{"formula": "Cl₂Pd", "sg": "Imma", "xc": "r2SCAN+rVV10", "unit cell volume (36 atoms) [Å³]": 799.9}
{"formula": "Ru6GaGe", "sg": "P-6m2", "xc": "LAK", "unit cell volume (8 atoms) [Å³]": 114.7}
{"formula": "Ta3C2", "sg": "P4/mbm", "xc": "mBEEF", "unit cell volume [Å³]": 117.3, "number of formula units Z": 2}
{"formula": "Sr5Sb2OS", "sg": "P4/mmm", "xc": "r2SCAN+rVV10", "unit cell volume (9 atoms) [Å³]": 273.1, "volume per atom [Å³]": 30.34}
{"formula": "Pb₃SnTe₄", "sg": "P4/mmm", "xc": "GFN1-xTB (tight binding)", "unit cell volume [Å³]": 231.2, "number of atoms in the cell": 8}
{"formula": "RbAgMnF7", "sg": "P-31c", "xc": "r2SCAN+U", "unit cell volume (20 atoms) [Å³]": 277.0}
{"formula": "Ca2NiPd4Ge3", "sg": "P-4m2", "xc": "r²SCAN", "unit cell volume [Å³]": 180.6, "number of atoms in the cell": 10}
{"formula": "Nb₈Sn", "sg": "I4/mmm", "xc": "r²SCAN", "unit cell volume (Z = 2) [Å³]": 331.6, "volume per atom [Å³]": 18.42}
{"formula": "LuPtTaZn", "sg": "P4mm", "xc": "GGA-PBEsol", "unit cell volume [Å³]": 71.18, "number of atoms in the cell": 4}
{"formula": "AlB2-type MnB2", "sg": "P6/mmm", "xc": "r²SCAN", "unit cell volume (Z = 1) [Å³]": 23.67}
{"formula": "AgK₂O₄P", "sg": "I4̄2m", "xc": "PET-MAD-S 1.6 (machine-learned potential)", "unit cell volume (Z = 2) [Å³]": 266.7}
{"formula": "Zn2MnWO6", "sg": "P21/c", "xc": "GGA-PBEsol", "unit cell volume [Å³]": 210.8, "number of formula units Z": 2}
{"formula": "BeCo₈Nb₈O₄₈Sr₁₅", "sg": "P1", "xc": "r2SCAN+U", "unit cell volume [Å³]": 937.6, "number of atoms in the cell": 80}
{"formula": "In₃Mg₃PdRh₂", "sg": "P6̄2m", "xc": "r²SCAN", "unit cell volume (Z = 1) [Å³]": 159.1}
{"formula": "As₂AuTi₆", "sg": "P6̄2m", "xc": "r²SCAN", "unit cell volume [Å³]": 149.0, "number of atoms in the cell": 9}
{"formula": "L1₂-ordered AgPt₃", "xc": "r²SCAN", "unit cell volume [Å³]": 62.48, "number of formula units Z": 1, "volume per atom [Å³]": 15.62}
{"formula": "MgMoO₄", "sg": "C2/c", "xc": "rVV10", "unit cell volume [Å³]": 289.7, "number of atoms in the cell": 24}
{"formula": "AlCu₂Ni₂", "sg": "I4/mmm", "xc": "GGA-PBEsol", "unit cell volume [Å³]": 112.4, "number of atoms in the cell": 10}
{"formula": "pyrite-type MgTe₂", "xc": "PBEsol+D3(BJ)", "unit cell volume (Z = 4) [Å³]": 325.1}
{"formula": "Ca2CoFeO5", "sg": "Pnma", "xc": "r2SCAN+U", "unit cell volume (Z = 4) [Å³]": 442.1}
{"formula": "MoNa₂O₄", "sg": "Fd3̄m", "xc": "LAK", "unit cell volume [Å³]": 735.3, "number of formula units Z": 8, "volume per atom [Å³]": 13.13}
{"formula": "c-AsB", "xc": "r2SCAN+rVV10", "unit cell volume (Z = 4) [Å³]": 108.8}
{"formula": "LiAg2Ga3O6", "sg": "C2/m", "xc": "r²SCAN", "unit cell volume [Å³]": 279.2, "number of atoms in the cell": 24, "volume per atom [Å³]": 11.63}
{"formula": "Mg₁₈O₂₃Ti₆", "sg": "Pmmm", "xc": "r²SCAN", "unit cell volume (47 atoms) [Å³]": 450.3, "volume per atom [Å³]": 9.580}
{"formula": "Lu₂N₃Y", "sg": "Immm", "xc": "SevenNet-0 (machine-learned potential)", "unit cell volume (Z = 2) [Å³]": 167.0}
{"formula": "BiIn₂SnZr₁₂", "sg": "Fm3̄", "xc": "GGA-PBEsol", "unit cell volume [Å³]": 1398, "number of formula units Z": 4}
{"formula": "MoPd", "sg": "Pmma", "xc": "PET-OMAD-S (machine-learned potential)", "unit cell volume [Å³]": 58.77, "number of atoms in the cell": 4}
{"formula": "LaO₆Pb₂Ta", "sg": "Pmm2", "xc": "GGA-PBE", "unit cell volume [Å³]": 181.5, "number of atoms in the cell": 10, "volume per atom [Å³]": 18.15}
{"formula": "α-B₃BiO₆", "xc": "HSE", "unit cell volume (20 atoms) [Å³]": 236.8}
{"formula": "Mg₇Sb", "sg": "P6̄m2", "xc": "HSE", "unit cell volume [Å³]": 182.9, "number of formula units Z": 1}
{"formula": "AsNb", "sg": "I4₁md", "xc": "GGA-PBEsol", "unit cell volume (8 atoms) [Å³]": 137.1, "volume per atom [Å³]": 17.14}
{"formula": "InN₄Sc₃", "sg": "R3̄m", "xc": "PET-OMat-S (machine-learned potential)", "unit cell volume (hexagonal axes, 24 atoms) [Å³]": 285.6, "volume per atom [Å³]": 11.90}